DFT results

crystal; symmetry; theory; result
Nd3Au6Sn5; Pmmn; r²SCAN; "shortest Au–Sn distance 2.66 Å; minimum Au–Au interatomic distance 2.89 Å; shortest Nd–Au distance 3.25 Å; shortest Nd–Sn distance 3.36 Å"
ordered Sr0.5Ca0.5Pd; Fm-3m; r²SCAN; "shortest Ca–Pd distance 3.13 Å; shortest Sr–Pd distance 3.13 Å"